barium ruthenium oxide (Ba3RuO6) (space group P2_1/c, no. 14)
functional: r2SCAN meta-GGA
number of 5p electrons per barium atom in filled states: 5.8
centroid of the occupied Ba 5p PDOS (E_VBM = 0): -11.36 eV
number of 4d electrons per ruthenium atom in filled states: 5.4
centroid of the occupied Ru 4d PDOS (E_VBM = 0): -4.64 eV
number of 2p electrons per oxygen atom in filled states: 5.1
centroid of the occupied O 2p PDOS (E_VBM = 0): -2.32 eV

BiP (space group C2/m)
functional: r2SCAN+rVV10
nearest-neighbour P–P distance: 2.20 Å
closest Bi–P contact distance: 2.77 Å

AgAs3O8 (space group C2/m, no. 12)
functional: r2SCAN+SOC
valence-band spin splitting: 0.00 meV
linear spin-splitting coefficient for holes: 0.00 eV Å
magnitude of the conduction-band spin splitting: 0.00 meV
spin-splitting coefficient α for conduction electrons: 0.00 eV Å

barium scandium indium oxide (Ba2ScInO6) (space group Fm-3m, no. 225)
functional: r2SCAN meta-GGA
number of 5p electrons per barium atom in filled states: 5.9
centroid of the occupied Ba 5p PDOS (E_F = 0): -10.45 eV
number of 3d electrons per scandium atom in filled states: 1.3
centroid of the occupied Sc 3d PDOS (E_F = 0): -2.13 eV
number of 5s electrons per indium atom in filled states: 0.5
centroid of the occupied In 5s PDOS (E_F = 0): -4.69 eV

Na2KSbF6 (space group R3, no. 146)
functional: r2SCAN meta-GGA
EFG V_zz (K): 0.86 ×10²¹ V/m²
η_Q(K): 0.00
absolute value of the nuclear quadrupole coupling constant of potassium: 1.26 MHz
maximum potassium nuclear quadrupole resonance (NQR) frequency: 0.629 MHz
EFG V_zz (Sb): -23.4 ×10²¹ V/m²
η_Q(Sb): 0.00

YLa3Si4O13 (space group P-1, no. 2), (100) surface
functional: r2SCAN meta-GGA
remark: perhaps lowered by a distortion
surface energy γ: 0.83 J/m^2

lithium thallium calcium oxide (LiTlCaO3) (space group P2_1/m, no. 11)
functional: HSE06 hybrid DFT
calculated E_g (direct): 2.70 eV
calculated band gap with SOC: 2.36 eV
calculated minimum direct band gap with spin-orbit coupling: 2.70 eV

potassium lead cadmium telluride (K2PbCd2Te4) (space group C2/m, no. 12)
functional: HSE06 hybrid DFT
calculated band-gap energy: 1.78 eV

strontium niobium oxide (SrNb8O14) (space group Pbam, no. 55), (110) surface, top layer Sr2O2, then Nb, from the bulk band edges
functional: r2SCAN meta-GGA
surface ionization potential (IP): 3.36 eV

nickel iridium fluoride (NiIr2F9) (space group P321, no. 150)
functional: r2SCAN+U
net magnetization: 0.08 Bohr magnetons per atom

titanium technetium oxide (Ti4Tc2O) (space group Fd-3m, no. 227)
functional: r2SCAN meta-GGA
first-stage gravimetric Mg uptake capacity: 3.0 %

Mn2SiO4 (space group Fd-3m), temperature: 300
functional: Boltzmann equation in r2SCAN+U
remark: without scattering by spins
directionally averaged κ_L at room temperature (BTE, r2SCAN+U): 7.68 W m⁻¹ K⁻¹
lattice thermal conductivity along the least conductive direction at room temperature (r2SCAN+U): 7.70 W m⁻¹ K⁻¹
lattice thermal conductivity anisotropy κ_max/κ_min at room temperature (r2SCAN+U, BTE): 1.00

delafossite CeKS2
functional: r2SCAN+rVV10
absolute value of the nuclear quadrupole coupling constant of sulfur: 0.513 MHz
maximum sulfur nuclear quadrupole resonance (NQR) frequency: 0.256 MHz

intermetallic La3CoSn (space group Pm-3m, no. 221)
functional: OFR2
formation energy per atom: -0.51 eV per atom

AgYOTe (space group P4/nmm, no. 129)
functional: r2SCAN meta-GGA
⟨ħω_LO⟩: 31 meV

potassium scandium tin selenide (K2Sc2SnSe6) (space group C2/m, no. 12)
functional: r2SCAN+rVV10
average QTAIM charge of K: 0.81 e
average QTAIM charge of Sc: 1.82 e
average QTAIM charge of Sn: 1.43 e
average QTAIM charge of Se: -1.12 e

ZnGaAsS (space group R3m), Si on Ga's site, in the growth that favours it most
functional: r2SCAN with HSE06 band edges
defect formation energy at mid-gap: 0.31 eV

UPH (space group P-6m2, no. 187)
functional: r2SCAN meta-GGA
N_6d(E_F) of U in states/(eV·U atom): 0.025
N_5f(E_F) of U in states/(eV·U atom): 0.14
N_3p(E_F) of P in states/(eV·P atom): 0.007
N_1s(E_F) of H in states/(eV·H atom): 0.002

interface of MgS with ZnxMg1−xS (x = 0.1875), pseudomorphic on GaAs(001)
functional: HSE06+SOC
conduction-band edge of Zn0.1875Mg0.8125S above that of MgS: -0.139 eV
valence-band edge of MgS above that of Zn0.1875Mg0.8125S: -0.236 eV
calculated band gap E_g of MgS: 4.534 eV
calculated band gap E_g of Zn0.1875Mg0.8125S: 4.159 eV

Y2MoO12Se3 (space group P-1, no. 2), Cl replacing O (Cl_O), site 2i at 0.21 0.17 0.95, in the growth that favours it most
functional: r2SCAN with HSE06 band edges
defect formation energy at mid-gap: 2.05 eV

copper niobium oxide (Cu3NbO4) (space group I-42m, no. 121)
functional: HSE06+SOC
ratio of a-axis electrical conductivity to relaxation time at 900 K without doping: 0.0042 ×10¹⁸ per Ω m s
c-axis electrical conductivity per relaxation time σ/τ of the undoped material at 900 K: 0.0044 ×10¹⁸ per Ω m s

francium lithium promethium iodide (Fr2LiPmI6) (space group Fm-3m, no. 225)
functional: r2SCAN+rVV10 shifted to the HSE06 gap
remark: 4f levels left out
refractive index in the long-wavelength limit: 1.97
electronic dielectric constant: 3.89
n at 589 nm: 2.05
reciprocal dispersive power: 18
direct-transition absorption onset at α = 1 × 10⁴ cm⁻¹: 4.07 eV
calculated absorption edge offset above E_g: 0.16 eV

intermetallic Rb2LiGaBi2 (space group Ibam, no. 72)
functional: r2SCAN+rVV10 shifted to the HSE06 gap
refractive index for 589 nm light polarised parallel to the a-axis: 4.38
n_b(589 nm): 3.36
refractive index for 589 nm light polarised parallel to the c-axis: 4.67

In7PAs6 (space group R3m)
functional: DFT-LDA
remark: doubtful: it includes the strain energy of another functional's geometry
formation energy per atom: -0.19 eV per atom